Computed values

r²SCAN+rVV10 predicts that Cr₂BaSe₄ [Pmmn] has a hole mass (along a) of 1.1 m_e and a hole mass (along c) of 2.3 m_e.

r²SCAN shifted to the HSE06 gap predicts that PuBaRb₂O₅ [Immm] has a refractive index at 589 nm (along a) of 1.90, a refractive index at 589 nm (along b) of 1.96 and a refractive index at 589 nm (along c) of 1.93.

r²SCAN predicts that GaAu₃Mn [Cmcm] has a resistivity times mean free path along worst axis of 54.1 ×10⁻¹⁶ Ω m².

HSE06 predicts that B vacancy in Ba2Mg(BO3)2 [R-3m] (remark: further charges may be stable) has a transition level above valence band (+2/+1) of 0.35 eV and a transition level below conduction band (+2/+1) of 6.25 eV.